Calculated properties

monoclinic Zr6C2ON2 (space group C2/m, no. 12), spin-orbit: if heavy | r²SCAN | electrical resistivity of a square nanowire 8 nm wide at room temperature (r2SCAN, with any SOC correction): 46.2 μΩ·cm
TlCuPO4 (space group C2/c) | r²SCAN | percent expansion of the a axis for 1% volume expansion: 0.57 | percentage b-axis strain at 1% volumetric strain: -0.14 | Δc/c (%) per 1% ΔV/V: 0.58
orthorhombic La2Ga3 (space group Cmce, no. 64) | r²SCAN | enthalpy of formation: -0.7 eV per atom
triclinic AuSiF6 (space group P-1, no. 2), T = 300 K | r2SCAN+rVV10 | κ-weighted median phonon group velocity for transport along the most conductive direction: 2.0 km s⁻¹
L12 Hf3Al | r²SCAN | unscreened Drude plasma frequency ħω_p: 3.63 eV | ħω of the lowest plasmon: 16.87 eV | solar-weighted absorptance of an optically thick sample: 38 % | VLT (10 nm film): 16 % | interband ε2 averaged over 800–2500 nm: 49
monoclinic SnRuS (space group P2_1/c, no. 14), (11-1) facet, S-terminated, with Sn beneath | r²SCAN | mean tensile surface stress (τ11 + τ22)/2: 0.7 N/m
TiCuGa2 (space group P4/mmm) | r²SCAN | absorption cross section per particle volume (C_abs/V) for a small sphere immersed in water, 400 to 700 nm: 13 μm²/μm³ | absorption cross section per particle volume (C_abs/V) for a small sphere immersed in water, 700 to 1350 nm: 6.6 μm²/μm³
monoclinic BiMnO(PO4) (space group P2_1/c, no. 14) | r2SCAN+U | AFM ordering temperature (TN): 7.1 K | mean-field estimate of the ordering temperature: 11 K | Curie–Weiss temperature: -7.7 K | magnon bandwidth W: 1.5 meV | maximum magnon velocity: 0.76 km s⁻¹ | velocity of the slowest spin waves: 0.28 km s⁻¹
amorphous Al2SiO5, Ga on Al's site, mean over sites | HSE06 (remark: this method missed its lab check; a learned potential made the glass; HSE06 spreads holes too much in silica; only 1 of 6 sites gave a value) | ε_vert(+1→0) − E_VBM: 1.51 eV | vertical transition level (+1 → 0), depth below the conduction band minimum: 4.17 eV
cubic MgTiPt2 (space group Fm-3m, no. 225) | r²SCAN | magnetic moment per atom: 0.0 μB/atom
monoclinic LiBeN (space group P2_1/c, no. 14), sulfur dopant on a nitrogen site, Δμ at the growth limit of lowest defect ΔHf | r2SCAN with HSE06 band edges | energy of formation for net charge +1 with the electron chemical potential at the VBM: 0.68 eV
monoclinic Bi3In5S12 (space group C2/m, no. 12), lead dopant on a bismuth site, 4i site at (0.45, 0, 0.29), under the growth conditions most favorable for the defect | r2SCAN with HSE06 band edges | ΔHf (EF = E_VBM + Eg/2): 0.04 eV
tetragonal MgFe2Ir4Al (space group P4/mmm, no. 123), (113) facet | r²SCAN | E_surf: 2.6 J m-2
Mo(110) on ζ-Fe2N-type W2C(101) | r2SCAN+rVV10 | W_sep: 4.81 J m-2 | work of adhesion Wad (at most 2γ_metal): 4.81 J m-2 | Young–Dupré contact angle: 64.7 degrees | equilibrium interface separation deq: 1.57 Å
monoclinic MgZnPbSnS4 (space group P2/m, no. 10) | BEEF-vdW | volume: 22 Å³/atom
La4ZnAl2 (space group R-3m), (10-11) surface, 13.4 Å film | r²SCAN | E_surf: 0.9 J m-2
orthorhombic Hf3CO2 (space group Immm, no. 71) | mBEEF | D(E) averaged from about 0.2 eV below to about 0.2 eV above EF: 0.285 states/eV per atom
orthorhombic La7Ru2Ag2 (space group Cmmm, no. 65) | r²SCAN | average Bader volume of La: 28.9 Å^3 | average Bader volume of Ru: 32.0 Å^3 | average Bader volume of Ag: 36.6 Å^3
monoclinic Rb2Tl2ZnF6 (space group C2/m, no. 12) | r²SCAN | conduction-band effective mass: 0.88 m_0
triclinic Ag5Au3S4 (space group P1, no. 1) | r²SCAN | effective mass of holes at 12° to the ac-plane normal: 0.43 m_0 | hole mass 17° off the bc-plane normal: 0.76 m_0 | mh* (20° from c): 3.7 m_0
monoclinic Mg2ZrNb3N6 (space group C2/m, no. 12) | r²SCAN | resistivity × MFP, worst axis: 31.1 ×10⁻¹⁶ Ω m²
tetragonal BaZn2Ge2 (space group I4/mmm, no. 139) | LDA | D(E) averaged from about 0.2 eV below to about 0.2 eV above EF: 0.194 states/eV per atom
tetragonal Zn5Sn2Si3N10 (space group I-4, no. 82) | r2SCAN+rVV10 | magnetic moment per atom: 0.0 μB/atom
orthorhombic BiCuPtS3 (space group P2_12_12_1, no. 19), vacancy on the platinum sublattice, Δμ at the growth limit of lowest defect ΔHf | r2SCAN with HSE06 band edges | energy of formation for net charge 0 with the electron chemical potential at the VBM: 1.49 eV | energy of formation for net charge -2 with the electron chemical potential at the VBM: 2.60 eV